We ran PBE on cubic perovskite CsCdF3 [Pm-3m] and found that its cell volume is 94.31 Å³ and its number of atoms in the cell is 5.
We ran SevenNet-0+D3(BJ) (machine-learned potential) on CdHg5SeS5 [Pm, no. 6] and found that its cell volume (Z = 1) is 317.8 Å³.
When L12 HfAl3 [Pm-3m, no. 221] is calculated with PBEsol, the cell volume is 66.72 Å³ and the number of formula units Z is 1.
We ran revTPSS on trippkeite CuAs2O4 and found that its cell volume (28 atoms) is 427.6 Å³.
When In3AlPNSb2 [Pm, no. 6] is calculated with HSE06, the cell volume is 198.7 Å³ and the number of atoms in the cell is 8.
When EuSrS2 [P4/mmm, no. 123] is calculated with PBE, the cell volume is 106.2 Å³, the number of atoms in the cell is 4 and the volume per atom is 26.55 Å³.
We ran HSE06 on Nb6IrAl [Pm-3, no. 200] and found that its cell volume is 135.8 Å³ and its number of formula units Z is 1.
When Hg4Se3S [Amm2] is calculated with r²SCAN+D3(BJ)-ATM, the cell volume (16 atoms) is 475.8 Å³ and the volume per atom is 29.74 Å³.
When LaAgGa2 [R-3m] is calculated with AM05, the cell volume (hexagonal axes, Z = 3) is 260.9 Å³.
When Rb2HgTe [Fm-3m, no. 225] is calculated with PET-OMat-S+D3(BJ) (machine-learned potential), the cell volume (Z = 4) is 620.1 Å³.
When IrCuAl6 [P-6m2] is calculated with r2SCAN, the cell volume (Z = 1) is 121.7 Å³ and the volume per atom is 15.21 Å³.
We ran PBEsol on Nb4Pt [C2/m] and found that its cell volume (Z = 2) is 167.7 Å³.
We ran PBE+D3(BJ) on SnGeSe4 [P2/m] and found that its cell volume is 142.6 Å³ and its number of formula units Z is 1.
When CePd7Au4 [P-1] is calculated with r2SCAN, the cell volume is 199.9 Å³, the number of atoms in the cell is 12 and the volume per atom is 16.66 Å³.
We ran r2SCAN on C40 TaSi2 [P6422] and found that its cell volume (9 atoms) is 129.6 Å³ and its volume per atom is 14.40 Å³.
When Th8C [Fm-3m] is calculated with r²SCAN+rVV10, the cell volume (36 atoms) is 1045 Å³.